Simulation summary

Within SevenNet-l3i5 (machine-learned potential), ScTiAg<sub>2</sub> (Pmma) (remark: doubtful: it relaxed to a cell whose proportions differ from the given one's by over 8%) is found to have a cell volume V of 151.9 Å³, a number of formula units Z of 2 and a volume per atom of 18.98 Å³. Within HISS, Gd<sub>2</sub>Ni<sub>8</sub>SiGe (Immm) (remark: doubtful) is found to have a conventional cell volume of 341.5 Å³, a number of atoms in the cell of 24 and a volume per atom of 14.23 Å³. HfFeSi3 (Cmmm) was studied in DFT-r2SCAN, where its volume of the conventional unit cell (20 atoms) equals 280.6 Å³. Au<sub>3</sub>Bi (Pmmn) was studied in PET-MAD-S 1.6 (machine-learned potential) (remark: doubtful: it relaxed to a cell whose proportions differ from the given one's by over 8%), where its cell volume V (Z = 2) equals 169.1 Å³. Ba<sub>3</sub>Co<sub>2</sub>Sn<sub>7</sub> (Cmmm) was studied in DFT-r2SCAN, where its unit cell volume equals 671.0 Å³ and its number of atoms in the cell equals 24. BeAl2C2 (P63/mmc) was studied in DFT-r2SCAN, where its cell volume V equals 101.3 Å³, its number of formula units Z equals 2 and its volume per atom equals 10.13 Å³. LiCo<sub>6</sub>Ge<sub>4</sub>P<sub>2</sub> (P6/mmm) was studied in DFT-PBE, where its conventional cell volume (13 atoms) equals 161.1 Å³. CuAlSe2 (Fdd2) was studied in DFT-r2SCAN, where its volume of the unit cell equals 691.1 Å³, its number of atoms in the cell equals 32 and its volume per atom equals 21.60 Å³.